We ran r2SCAN+U on SrCaFeO$_{4}$ (space group I4mm, no. 107) and found that its N(E$_{F}$) is 0.087 per eV per atom. We ran r2SCAN on VMn$_{3}$Ni$_{12}$ (space group P4/mmm, no. 123) and found that its N(E$_{F}$) is 0.55 per eV per atom. When Sr2Eu2SnF10 (space group I4/mmm) is calculated with r2SCAN, the N(E$_{F}$) is 0.22 per eV per atom. When SrMg2Si (space group P4/nmm) is calculated with r2SCAN, the N(E$_{F}$) is 0.14 per eV per atom. When KNaPo5 (space group Cm) is calculated with r2SCAN+rVV10, the N(E$_{F}$) is 0.11 per eV per atom. We ran r2SCAN+rVV10 on La$_{2}$SiTe (space group R$\bar{3}$m, no. 166) and found that its N(E$_{F}$) is 0.10 per eV per atom. We ran r2SCAN on Ag$_{2}$Pd$_{3}$O$_{8}$ (space group C2/m, no. 12) and found that its N(E$_{F}$) is 0.38 per eV per atom. We ran r2SCAN on Zr3Ir (space group I-42m) and found that its N(E$_{F}$) is 1.00 per eV per atom.